DFT results

[PET-OMAD-S (machine-learned potential)] rhombohedral Bi₂Li₄Sr (R3̄m): elastic stiffness constant C44 = 16.01 GPa, ν (Hill average) = 0.177, longitudinal sound velocity v_l (polycrystalline) = 3.212 km s⁻¹, shear sound speed (polycrystalline) = 2.012 km s⁻¹, Debye temperature Θ_D from the average sound velocity = 229.2 K
[r2SCAN + SOC] hexagonal Se₂W (P6₃mc): valence-band spin splitting = 0.00 meV, CB spin splitting = 6 meV
[r2SCAN meta-GGA] Ca2Ag3Sn2 (C2/m): V_zz at the Ca nucleus = 0.73 ×10²¹ V/m², EFG asymmetry (Ca) = 0.10, unsigned quadrupole coupling constant (QCC) of Ca = 0.716 MHz, highest nuclear quadrupole resonance frequency of calcium = 0.153 MHz, V_zz at the Sn nucleus = 14.8 ×10²¹ V/m², EFG asymmetry (Sn) = 0.87
[HSE06 hybrid DFT] tetragonal As₂HfRu₂ (I4/mmm): minimum optical phonon frequency ω_min at the Γ point (imaginary modes negative) = 48.13 1/cm
[r2SCAN meta-GGA] tetragonal PZr₃ (101) (P4₂/n): surface energy = 1.9 J/m2
[r2SCAN meta-GGA] orthorhombic Ba₂Sn₃Zn₂ (Cmcm): reflectivity for light of wavelength 450 nm = 55 %, reflectivity for light of wavelength 550 nm = 58 %, reflectivity for light of wavelength 633 nm = 58 %, reflectivity for light of wavelength 650 nm = 58 %
[r2SCAN meta-GGA] orthorhombic CoGa₅Sc₃ (Amm2): ρλ product along the least favorable axis = 73.6 ×10⁻¹⁶ Ω m²
[r2SCAN+U] triclinic Cr₃O₉Sr₄ (P1): average vibrational frequency of the strontium atoms = 144 1/cm, average vibrational frequency of the chromium atoms = 317 1/cm, average vibrational frequency of the oxygen atoms = 408 1/cm
[r2SCAN + SOC] tetragonal Cl₄KRbSn (I4mm): r2SCAN-calculated gap including spin-orbit effects = 1.47 eV
[HISS] tetragonal Ag₂SrTe₂ (I4/mmm): bulk modulus K = 44 GPa
[r2SCAN+rVV10 with HSE06 band edges] KHoS₂(101̄1) (R3̄m) on Si(100) (Fd3̄m) (remark: 4f levels left out): band offset VBM(KHoS₂) − VBM(Si) = -1.84 eV
[rMS-RPBEl] tetragonal Co₂MoW (P4/mmm): average DOS within approximately ±0.2 eV of the Fermi level = 0.551 states/eV per atom, mean magnitude of the group velocity on the Fermi surface = 5.618 10⁵ m/s
[DFT (PBEsol)] trigonal Nb₆PbS₈ (P3̄): magnetic moment per atom = 0.0 μB/atom
[r2SCAN+U] gamma-F₆Na₂U: unsigned on-site spin magnetic moment (U, w/ SOC) = 1.59 μ_B
[r2SCAN meta-GGA] hexagonal Al₃Au₂CuHf₃ (P6̄2m): unscreened plasma energy of the conduction electrons = 2.08 eV, lowest bare plasma energy over all polarisations = 1.99 eV, lowest plasmon excitation energy = 15.76 eV, solar absorptivity of the opaque material = 43 %, T_lum (film thickness 10 nm) = 19 %, energy width ΔE of the hyperbolic window = 0.00 eV
[r2SCAN, against HSE06's band edges] HgGa4P4Se (R3m), Mn on Ga's site: acceptor energy level E_A measured from the top of the valence band = 0.12 eV, deepest defect level measured from the nearest band edge = 0.12 eV
[r2SCAN meta-GGA] Pd6GeAs2 (P-62m): lightness (L*) = 81, CIE 1976 a* coordinate = 1, color parameter b* = 5, chroma (C*_ab) = 5
[r2SCAN+U] monoclinic As₂Fe₂H₂O₁₀Pb (C2/m): bulk modulus K = 95 GPa
[r2SCAN meta-GGA] Ca2NiPt3As4 (P-4m2): density of states at the Fermi level = 0.51 per eV per atom
[r2SCAN+rVV10] PuBr2F (P63/mmc): local magnetic moment on Pu = 4.46 μ_B
[r2SCAN meta-GGA] LaSc2Fe9 (R-3m): unsigned quadrupole coupling constant (QCC) of Sc = 2.29 MHz, highest nuclear quadrupole resonance frequency of scandium = 0.490 MHz
[DFT (PBEsol)] TiFe3Cd2 (P4/mmm): average DOS within approximately ±0.2 eV of the Fermi level = 0.913 states/eV per atom, spin polarisation in the vicinity of the Fermi level = -49.17 %, largest local magnetic moment (spin contribution) = 2.589 μ_B
[r2SCAN meta-GGA] Co-Zr-Fe-B metallic glass (20 at.% Zr, 19 at.% Fe and 7 at.% B, balance Co) (remark: a learned potential made the glass): mass density ρ_m = 7.853 g cm⁻³, ΔE_form = -0.037 eV/atom
[r2SCAN meta-GGA] tetragonal O₆SrTa₄ (P4/mmm): √⟨v_F²⟩ = 5.58 10⁵ m/s, plasma frequency along the a axis = 3.49 eV, plasma frequency for light polarized along b = 3.49 eV, c-axis plasma frequency = 2.87 eV